Calculated properties

compound & space group & functional & result \\
\hline
Sr$_{3}$BiP & P2$_{1}$/c, #14 & r²SCAN+rVV10 & cell volume V 696.6 Å³; number of formula units Z 4 \\
vanadium dioxide fluoride & Pm, #6 & r²SCAN+U+rVV10 & unit cell volume 90.96 Å³; number of formula units Z 2 \\